Calculated properties

We ran BEEF-vdW on In2ZnCo6Sc3 in C2/m and found that its volume of the conventional unit cell is 350.5 Å³, its number of formula units Z is 2 and its volume per atom is 14.60 Å³.
We ran rVV10 on SrO in P4/nmm and found that its volume of the conventional unit cell is 68.88 Å³, its number of formula units Z is 2 and its volume per atom is 17.22 Å³.
When GaInAsSb in P-4m2 is calculated with GGA-PBEsol, the volume of the conventional unit cell is 227.0 Å³ and the number of formula units Z is 2.
When Mg3HgS2Se2 in R3m is calculated with GGA-PBEsol, the volume of the conventional unit cell (hexagonal axes) is 600.5 Å³, the number of formula units Z is 3 and the volume per atom is 25.02 Å³.